1. Ba2(BO3)Br in P-3m1, Be_B defect: r2SCAN with HSE06 band edges (remark: further charges may be stable) emission width at 300 K (electron capture at charge 0) 0.70 eV
2. palladium diselenide in P21/c, Cl_Se defect: r2SCAN+rVV10 with HSE06 band edges (remark: further charges may be stable) emission width at 300 K (hole capture at charge -1) 0.20 eV
3. wurtzite GaN in P63mc, Ta on Ga's site: r2SCAN with HSE06 band edges (remark: further charges may be stable) emission width at 300 K (hole capture at charge +1) 0.52 eV
4. BaPdTeO6 in P312, Va_Ba defect: r2SCAN with HSE06 band edges emission width at 300 K (electron capture at charge -1) 0.48 eV
5. platinum disulfide in R-3m, Cl_S defect: r2SCAN+rVV10 with HSE06 band edges emission width at 300 K (hole capture at charge 0) 0.36 eV
6. K2AgAs3Se6 in P21/c, As_Ag defect: r2SCAN+rVV10 with HSE06 band edges (remark: further charges may be stable) emission width at 300 K (electron capture at charge +2) 0.41 eV
7. Sr4Hf3SnO12 in P-1, Sb_Sn defect: r2SCAN with HSE06 band edges emission width at 300 K (hole capture at charge -1) 0.72 eV
8. silver zinc phosphate in P21/c, H_i defect: r2SCAN with HSE06 band edges emission width at 300 K (hole capture at charge -1) 0.51 eV
9. K2Na4Be2O5 in P42/mnm, Va_K defect: r2SCAN with HSE06 band edges (remark: further charges may be stable) emission width at 300 K (electron capture at charge 0) 0.68 eV
10. Dy2O3 in P-3m1, O vacancy, site 1a at 0 0 0: r2SCAN with HSE06 band edges (remark: further charges may be stable) emission width at 300 K (hole capture at charge 0) 0.56 eV
11. Sc(TeO3)F in Pnna, H_i defect: r2SCAN with HSE06 band edges emission width at 300 K (hole capture at charge 0) 0.78 eV
12. CuAsO4 in C2/m, As_Cu defect: r2SCAN+rVV10 with HSE06 band edges (remark: further charges may be stable) emission width at 300 K (hole capture at charge +1) 0.48 eV
13. Ga3AlP4 in P-43m, P_Al defect: DD-RSH-CAM emission width at 300 K (hole capture at charge +1) 0.31 eV
14. SrSnV2O8 in C2/c, H_i defect: r2SCAN with HSE06 band edges emission width at 300 K (hole capture at charge 0) 0.72 eV
15. orthorhombic yttrium orthoaluminate, Va_O defect, direct coordinates 0.48 0.25 0.58, Wyckoff symbol 4c: DD-RSH-CAM (remark: further charges may be stable) emission width at 300 K (electron capture at charge +2) 0.74 eV
16. La2Si2O7 in P1, Zr on La's site, site 1a at 0.31 0.0 0.49: r2SCAN with HSE06 band edges (remark: further charges may be stable) emission width at 300 K (hole capture at charge 0) 0.70 eV